Task: estimate the r²SCAN+D3(BJ) result for an ultrathin sheet of ruthenium selenide (RuSe2) (No. 12) (3-layer slab).
Answer: surface ionization potential (IP) 5.08 eV

Task: estimate the r²SCAN+rVV10 result for GeSe2O6(0001) (No. 147).
Answer: surface ionization potential (IP) 6.09 eV

Q: What does r2SCAN give for Tutton salt Tl2Zn(SO4)2·6H2O(100) (outermost layer O, subsurface O and TlH, from the bulk band edges)?
A: The surface ionization potential (IP) is 7.04 eV.

Q: What does HSE06 give for the (001) surface of hafnium platinum indium antimonide (Hf2Pt2InSb) (No. 122) (outermost layer Hf2InSb, subsurface 2 Pt, from the bulk band edges)?
A: The surface ionization potential (IP) is 4.52 eV.

Q: What does r2SCAN give for ordered CuGa0.5Al0.5SeS(001) (No. 5) (outermost layer CuGaSe2, subsurface CuAlS2, from the bulk band edges)?
A: The surface ionization potential (IP) is 5.29 eV.

Q: What does HSE06 give for the (103) surface of calcium aluminum oxide (Ca3Al2O6) (No. 139) (outermost layer 2 O, subsurface Al and Ca, from the bulk band edges)?
A: The surface ionization potential (IP) is 5.25 eV.

Q: What does r2SCAN give for a thin film exposing the (010) face of TiSiO4 (slab thickness of about 9 Å, indexed in the ordered cell, O atoms nearest the surface replaced with S)?
A: The ionization potential (IP) is 6.78 eV.

Q: What does r²SCAN+rVV10 give for the (100) surface of cesium gallium antimonide (Cs6GaSb3) (No. 11) (outermost layer Cs, subsurface Cs and Cs, from the bulk band edges)?
A: The surface ionization potential (IP) is 2.13 eV.

Q: What does HSE06 give for ordered In0.75Al0.25N(001) (No. 8) (outermost layer half a layer of In, subsurface In and N, from the bulk band edges)?
A: The surface ionization potential (IP) is 5.15 eV.

Task: estimate the r²SCAN+U result for the (011) surface of lanthanum copper nickel oxide (La2CuNiO5) (No. 15).
Answer: surface ionization potential (IP) 4.48 eV

Task: estimate the r2SCAN result for the (100) surface of ZrSnO4 (Cmmm).
Answer: surface ionization potential (IP) 7.67 eV

Task: estimate the r2SCAN result for ordered AgGa0.5Al0.5S2(110) (No. 82) (outermost layer S, subsurface AgGa, from the bulk band edges).
Answer: surface ionization potential (IP) 6.23 eV